Simulation summary

## NaBeAs (space group P6₃/mmc), at a temperature of 300 K
r²SCAN results
κL ∥ a (within one 100 nm grain): 9.9 W m-1 K-1
intragranular κ_lat along the b axis (grain size 100 nm): 9.9 W m-1 K-1
κL along c in a single 100 nm grain: 2.0 W m-1 K-1

## BaAg2ZnF8 (space group P-1), at 300 K
r²SCAN results
κL ∥ a (within one 100 nm grain): 1.5 W m-1 K-1
intragranular κ_lat along the b axis (grain size 100 nm): 1.8 W m-1 K-1
κL along c in a single 100 nm grain: 1.3 W m-1 K-1

## Cu₂CdGeTe₃Se (space group Cm), at a temperature of 300 K
r2SCAN+rVV10 results
κL ∥ a (within one 100 nm grain): 2.4 W m-1 K-1
intragranular κ_lat along the b axis (grain size 100 nm): 2.3 W m-1 K-1
κL along c in a single 100 nm grain: 1.9 W m-1 K-1

## ZnMnO₂ (space group I4̄2d), at a temperature of 300 K
r2SCAN+U results
κL ∥ a (within one 100 nm grain): 14 W m-1 K-1
intragranular κ_lat along the b axis (grain size 100 nm): 14 W m-1 K-1
κL along c in a single 100 nm grain: 13 W m-1 K-1

## Ba₃Si₂As₄ (space group C2/c), at a temperature of 300 K
r2SCAN+rVV10 results
κL ∥ a (within one 100 nm grain): 1.1 W m-1 K-1
intragranular κ_lat along the b axis (grain size 100 nm): 0.90 W m-1 K-1
κL along c in a single 100 nm grain: 0.97 W m-1 K-1

## PdSiS3 (space group C2/m), at 300 K
r2SCAN+rVV10 results
κL ∥ a (within one 100 nm grain): 0.83 W m-1 K-1
intragranular κ_lat along the b axis (grain size 100 nm): 30 W m-1 K-1
κL along c in a single 100 nm grain: 1.2 W m-1 K-1

## In2TeSe2 (space group I41md), at 600 K
r2SCAN+rVV10 results
κL ∥ a (within one 100 nm grain): 0.46 W m-1 K-1
intragranular κ_lat along the b axis (grain size 100 nm): 0.46 W m-1 K-1
κL along c in a single 100 nm grain: 0.40 W m-1 K-1

## Ba₃Ca₂Si₂N₆ (space group C2/c), at a temperature of 600 K
r²SCAN results
κL ∥ a (within one 100 nm grain): 1.4 W m-1 K-1
intragranular κ_lat along the b axis (grain size 100 nm): 1.2 W m-1 K-1
κL along c in a single 100 nm grain: 1.4 W m-1 K-1

## AuRhO2 (space group P63/mmc), at 600 K
r²SCAN results
κL ∥ a (within one 100 nm grain): 21 W m-1 K-1
intragranular κ_lat along the b axis (grain size 100 nm): 21 W m-1 K-1
κL along c in a single 100 nm grain: 12 W m-1 K-1

## VO (space group Pmmn), at 300 K
r2SCAN+U results
κL ∥ a (within one 100 nm grain): 39 W m-1 K-1
intragranular κ_lat along the b axis (grain size 100 nm): 31 W m-1 K-1
κL along c in a single 100 nm grain: 27 W m-1 K-1

## Gd4Al4O11 (space group Pm), at 600 K
r²SCAN results
κL ∥ a (within one 100 nm grain): 3.2 W m-1 K-1
intragranular κ_lat along the b axis (grain size 100 nm): 3.0 W m-1 K-1
κL along c in a single 100 nm grain: 3.0 W m-1 K-1

## Ni₂Co(PO₄)₂ (space group P2₁), at a temperature of 600 K
r2SCAN+U results
κL ∥ a (within one 100 nm grain): 2.2 W m-1 K-1
intragranular κ_lat along the b axis (grain size 100 nm): 3.2 W m-1 K-1
κL along c in a single 100 nm grain: 2.3 W m-1 K-1